At the r²SCAN level, Ni9Sb2As [P4/mmm] shows an energy above the convex hull of 59 meV atom⁻¹, a cohesive energy of 4.24 eV/atom, a N(E$_F$) of 0.92 per eV per atom, a Sommerfeld constant without mass enhancement of 26.0 mJ/(mol K²), a density of 9.66 g/cm³ and a formation enthalpy with spin-orbit coupling of -0.087 eV/atom.

At the r²SCAN level, Ca2Ni2Si [Fdd2] shows an energy above the convex hull of 12 meV atom⁻¹, a cohesive energy of 4.06 eV/atom, a N(E$_F$) of 0.38 per eV per atom, a Sommerfeld constant without mass enhancement of 4.45 mJ/(mol K²) and a density of 4.03 g/cm³.

At the r²SCAN level, AgMg$_3$La$_2$ [No. 25] shows an energy above the convex hull of 64 meV atom⁻¹, a cohesive energy of 2.79 eV/atom, a N(E$_F$) of 0.72 per eV per atom, a Sommerfeld constant without mass enhancement of 10.26 mJ/(mol K²) and a density of 4.69 g/cm³.

At the r²SCAN level, Ni12PtGe3 [P4/mmm] shows an energy above the convex hull of 34 meV atom⁻¹, a cohesive energy of 4.74 eV/atom, a N(E$_F$) of 1.01 per eV per atom, a Sommerfeld constant without mass enhancement of 38.1 mJ/(mol K²), a density of 10.3 g/cm³ and a formation enthalpy with spin-orbit coupling of -0.173 eV/atom.

According to r²SCAN, ZrRuAu2 [P4/mmm] has an energy above the convex hull of 63 meV atom⁻¹, a cohesive energy of 5.13 eV/atom, a N(E$_F$) of 0.16 per eV per atom, a Sommerfeld constant without mass enhancement of 1.56 mJ/(mol K²), a density of 14.41 g/cm³ and a formation enthalpy with spin-orbit coupling of -0.454 eV/atom.

At the r²SCAN level, Ba8Au2In3 [Cmmm] shows an energy above the convex hull of 90 meV atom⁻¹, a cohesive energy of 2.79 eV/atom, a N(E$_F$) of 0.95 per eV per atom, a Sommerfeld constant without mass enhancement of 29.1 mJ/(mol K²), a density of 5.64 g/cm³ and a formation enthalpy with spin-orbit coupling of -0.459 eV/atom.

At the r²SCAN level, Ir$_2$BaBP [No. 107] shows an energy above the convex hull of 0.0 meV atom⁻¹, a cohesive energy of 5.98 eV/atom, a N(E$_F$) of 0.23 per eV per atom, a Sommerfeld constant without mass enhancement of 2.75 mJ/(mol K²), a density of 9.99 g/cm³ and a formation enthalpy with spin-orbit coupling of -0.792 eV/atom.

At the r²SCAN level, Ca3Cu2Zn2Sb4 [P-3m1] shows an energy above the convex hull of 0.0 meV atom⁻¹, a cohesive energy of 3.16 eV/atom, a N(E$_F$) of 0.014 per eV per atom, a Sommerfeld constant without mass enhancement of 0.3 mJ/(mol K²), a density of 5.37 g/cm³ and a formation enthalpy with spin-orbit coupling of -0.690 eV/atom.

At the r²SCAN level, Rh2TaGe [Cmcm] shows an energy above the convex hull of 69 meV atom⁻¹, a cohesive energy of 6.23 eV/atom, a N(E$_F$) of 0.33 per eV per atom, a Sommerfeld constant without mass enhancement of 3.08 mJ/(mol K²), a density of 12.55 g/cm³ and a formation enthalpy with spin-orbit coupling of -0.548 eV/atom.

According to r²SCAN, Al$_9$Ni$_4$La$_{11}$ [No. 65] has an energy above the convex hull of 53 meV atom⁻¹, a cohesive energy of 4.34 eV/atom, a N(E$_F$) of 0.59 per eV per atom, a Sommerfeld constant without mass enhancement of 33.6 mJ/(mol K²) and a density of 5.59 g/cm³.

According to r²SCAN, Pd$_4$VNb [No. 12] has an energy above the convex hull of 14 meV atom⁻¹, a cohesive energy of 4.95 eV/atom, a N(E$_F$) of 0.51 per eV per atom, a Sommerfeld constant without mass enhancement of 7.14 mJ/(mol K²) and a density of 10.46 g/cm³.

At the r2SCAN+rVV10 level, DyCe$_2$Rb$_2$S$_6$ [No. 12] shows an energy above the convex hull of 28 meV atom⁻¹, a N(E$_F$) of 0.95 per eV per atom, a Sommerfeld constant without mass enhancement of 24.5 mJ/(mol K²), a density of 4.00 g/cm³ and a total magnetization excluding the 4f moments of dysprosium of 1 μB per formula unit.

According to r²SCAN, Mg$_2$Na$_2$IO$_6$ [No. 12] has an energy above the convex hull of 115 meV atom⁻¹, a cohesive energy of 3.88 eV/atom, a N(E$_F$) of 0.03 per eV per atom, a Sommerfeld constant without mass enhancement of 0.8 mJ/(mol K²), a density of 3.91 g/cm³ and a formation enthalpy with spin-orbit coupling of -1.701 eV/atom.

At the r²SCAN level, AlPtPdMg [No. 216] shows an energy above the convex hull of 0.0 meV atom⁻¹, a cohesive energy of 4.70 eV/atom, a N(E$_F$) of 0.35 per eV per atom, a Sommerfeld constant without mass enhancement of 3.32 mJ/(mol K²), a density of 9.90 g/cm³ and a formation enthalpy with spin-orbit coupling of -0.914 eV/atom.

According to r²SCAN, CoFe$_4$Ti$_5$ [No. 123] has an energy above the convex hull of 10 meV atom⁻¹, a cohesive energy of 4.94 eV/atom, a N(E$_F$) of 0.42 per eV per atom, a Sommerfeld constant without mass enhancement of 10.0 mJ/(mol K²) and a density of 6.69 g/cm³.

At the r²SCAN level, Rh$_4$Mg$_3$Pu [No. 123] shows an energy above the convex hull of 11 meV atom⁻¹, a cohesive energy of 4.34 eV/atom, a N(E$_F$) of 0.46 per eV per atom, a Sommerfeld constant without mass enhancement of 8.56 mJ/(mol K²), a density of 9.41 g/cm³ and a formation enthalpy with spin-orbit coupling of -0.606 eV/atom.

At the r²SCAN level, Sc2Rh3Zn2 [C2/m] shows an energy above the convex hull of 91 meV atom⁻¹, a cohesive energy of 4.65 eV/atom, a N(E$_F$) of 0.41 per eV per atom, a Sommerfeld constant without mass enhancement of 6.79 mJ/(mol K²) and a density of 8.04 g/cm³.

According to r2SCAN+rVV10, SrGeP [P4/nmm] has an energy above the convex hull of 99 meV atom⁻¹, a cohesive energy of 3.96 eV/atom, a N(E$_F$) of 0.30 per eV per atom, a Sommerfeld constant without mass enhancement of 2.13 mJ/(mol K²) and a density of 4.08 g/cm³.

According to r²SCAN, In$_4$AgPd$_2$Ba [No. 166] has an energy above the convex hull of 79 meV atom⁻¹, a cohesive energy of 3.30 eV/atom, a N(E$_F$) of 0.41 per eV per atom, a Sommerfeld constant without mass enhancement of 7.84 mJ/(mol K²) and a density of 7.89 g/cm³.

According to r²SCAN, V$_2$MnTe$_4$ [No. 12] has an energy above the convex hull of 11 meV atom⁻¹, a cohesive energy of 3.67 eV/atom, a N(E$_F$) of 0.27 per eV per atom, a Sommerfeld constant without mass enhancement of 4.41 mJ/(mol K²), a density of 6.27 g/cm³ and a formation enthalpy with spin-orbit coupling of -0.569 eV/atom.

According to r²SCAN, BiGa$_2$Ag$_2$ [No. 139] has an energy above the convex hull of 139 meV atom⁻¹, a cohesive energy of 2.62 eV/atom, a N(E$_F$) of 0.39 per eV per atom, a Sommerfeld constant without mass enhancement of 4.55 mJ/(mol K²), a density of 9.08 g/cm³ and a formation enthalpy with spin-orbit coupling of 0.127 eV/atom.

At the r²SCAN level, VYOSe$_2$ [No. 12] shows an energy above the convex hull of 62 meV atom⁻¹, a cohesive energy of 5.49 eV/atom, a N(E$_F$) of 0.03 per eV per atom, a Sommerfeld constant without mass enhancement of 0.40 mJ/(mol K²) and a density of 5.78 g/cm³.

At the r²SCAN level, Ga$_2$IrCo [No. 123] shows an energy above the convex hull of 58 meV atom⁻¹, a cohesive energy of 4.70 eV/atom, a N(E$_F$) of 0.27 per eV per atom, a Sommerfeld constant without mass enhancement of 2.52 mJ/(mol K²), a density of 12.69 g/cm³ and a formation enthalpy with spin-orbit coupling of -0.304 eV/atom.

According to r²SCAN, Al$_7$Pd$_3$ [No. 229] has an energy above the convex hull of 51 meV atom⁻¹, a cohesive energy of 4.30 eV/atom, a N(E$_F$) of 0.25 per eV per atom, a Sommerfeld constant without mass enhancement of 5.8 mJ/(mol K²) and a density of 5.09 g/cm³.